First-principles data

DFT (r2SCAN) run on Ba6Ru3O14 (space group P3) finished: heat capacity at 50 K and constant volume = 147 J/(mol K), heat capacity at 100 K and constant volume = 283 J/(mol K), heat capacity at 200 K and constant volume = 419 J/(mol K), heat capacity at 298 K and constant volume = 483 J/(mol K), heat capacity at 600 K and constant volume = 545 J/(mol K), heat capacity at 1000 K and constant volume = 564 J/(mol K)
DFT (r2SCAN) run on half-Heusler TiCoAs finished: heat capacity at 50 K and constant volume = 7.8 J/(mol K), heat capacity at 100 K and constant volume = 32.4 J/(mol K), heat capacity at 200 K and constant volume = 58.8 J/(mol K), heat capacity at 298 K and constant volume = 66.9 J/(mol K), heat capacity at 600 K and constant volume = 72.6 J/(mol K), heat capacity at 1000 K and constant volume = 74.1 J/(mol K)